Computed values

NbTaGe (space group I4/mmm) by MACE-MPA-0 (machine-learned potential) → volume of the conventional unit cell 208.9 Å³, number of formula units Z 4, volume per atom 17.41 Å³
NaScZr2O6 (space group I-42m) by PBE → cell volume (20 atoms) 256.7 Å³
CaSb3O6 (space group R-3) by r2SCAN+rVV10 → unit cell volume (hexagonal axes, 60 atoms) 912.0 Å³
Sc7Ir2S2 (space group Imm2) by r²SCAN → cell volume V (22 atoms) 425.7 Å³
rock-salt LiF by SevenNet-0 (machine-learned potential) → unit cell volume (Z = 4) 68.32 Å³
MgAl2SiO6 (space group C2/m) by r²SCAN → unit cell volume (80 atoms) 741.6 Å³
Hf3Zr5Si8O32 (space group C222) by r²SCAN → conventional cell volume 1044 Å³, number of atoms in the cell 96
Hf8In3GaC4 (space group Imm2) by r²SCAN → conventional cell volume 550.5 Å³, number of formula units Z 2
Mg2SnSiN4 (space group Pc) by r²SCAN → volume of the unit cell 194.6 Å³, number of formula units Z 2
Mo2Ag5Zn13 (space group R-3m) by r²SCAN → unit cell volume (hexagonal axes) 890.4 Å³, number of formula units Z 3, volume per atom 14.84 Å³
La3Ti2N6 (space group I4/mmm) by r²SCAN → unit-cell volume 320.1 Å³, number of atoms in the cell 22
Hf2Br6Cl (space group C2/m) by r2SCAN+rVV10 → unit cell volume 1078 Å³, number of atoms in the cell 36, volume per atom 29.94 Å³